DFT results

| formula | space group | theory | unit cell volume (30 atoms) [Å³] |
|---|---|---|---|
| Mg4Nb2O9 | P-3c1 | DFT (LDA) | 312.3 |